## Ti2PtAl3 (P63/mmc, no. 194)
EAM (force field) results
remark: doubtful: it relaxed to a cell whose proportions differ from the given one's by over 8%
cell volume: 199.0 Å³
number of formula units Z: 2
volume per atom: 16.58 Å³

## CdSnO3 (P21/m, no. 11)
HSEsol results
unit cell volume: 147.0 Å³
number of formula units Z: 2
volume per atom: 14.70 Å³

## CsSO3F (Cc)
hybrid DFT (HSE06) results
conventional cell volume (24 atoms): 474.5 Å³
volume per atom: 19.77 Å³

## Cs3RbO4 (C2)
DFT (LDA) results
cell volume V: 372.2 Å³
number of formula units Z: 2

## A15 Nb3Ga (Pm-3n)
DFT (r2SCAN) results
unit-cell volume: 137.5 Å³
number of atoms in the cell: 8
volume per atom: 17.19 Å³

## Ni2Mn2O5(OH)3 (P1, no. 1)
r2SCAN+rVV10 results
cell volume V (Z = 1): 116.0 Å³

## CaZnO2 (P4/mmm)
AM05 results
unit-cell volume (Z = 1): 47.19 Å³

## LiMg (P4/mmm, no. 123)
DFT (PBE) results
cell volume: 40.55 Å³
number of formula units Z: 1

## MgCdGe2P4 (I-4, no. 82)
DFT (r2SCAN) results
unit cell volume: 355.3 Å³
number of atoms in the cell: 16

## ScInAlN3 (P3m1, no. 156)
DFT (PBEsol) results
cell volume (6 atoms): 64.25 Å³

## monoclinic fergusonite LuNbO4
DFT (PBE) results
volume of the unit cell: 292.8 Å³
number of atoms in the cell: 24

## Hf3Zn11 (Immm, no. 71)
DFT (r2SCAN) results
cell volume: 433.7 Å³
number of formula units Z: 2